Computed values

Ge(111) covered by VSn$_{2}$ / r2SCAN with HSE06 band edges (remark: this method failed its lab check) / electron Schottky barrier: 0.70 eV / hole Schottky barrier: -0.04 eV
Ga$_{2}$Al$_{2}$As$_{3}$Sb in P3m1, no. 156 / r²SCAN / v$_{t}$ (polycrystal): 3.000 km s⁻¹ / θ$_{D}$ from the mean sound velocity: 342.3 K
Sr$_{3}$MgPtO$_{6}$ (01$\bar{1}$2) surface in R$\bar{3}$c, no. 167, half a layer of SrMg termination above O / r²SCAN / energy of the lowest unoccupied surface state below the CBM: 1.96 eV / mean in-plane tensile surface stress: 0.2 N/m
LaRhSi$_{2}$ in Cmcm, no. 63 / r²SCAN / cell volume per atom: 19 Å³/atom
ScPdIn in P$\bar{6}$2m, no. 189 / r²SCAN / average QTAIM charge of Sc: 1.58 e / average QTAIM charge of Pd: -1.38 e / average QTAIM charge of In: -0.20 e
trilithium hexafluorovanadate in C2/c, no. 15 / r2SCAN+U / shortest Li–F bond length: 1.83 Å / shortest V–F bond length: 1.91 Å
Y$_{2}$AgGa$_{8}$ in P4/mmm, no. 123 / r²SCAN (remark: metallic, and in good metals electrons carry most of the heat) / Pugh's ratio B/G: 2.19 / P-wave velocity V$_{P}$: 4.21 km s⁻¹ / sound velocity v$_{T}$ (shear mode): 2.25 km s⁻¹ / Debye sound velocity v$_{D}$: 2.51 km s⁻¹ / Debye temperature (Θ$_{D}$): 279 K / minimal lattice thermal conductivity (k$_{min}$): 0.67 W/mK
Ag2LaAs2 in P-3m1 / OFR2 / density of states N(E) averaged over approximately E$_{F}$ ± 0.2 eV: 0.602 states/eV per atom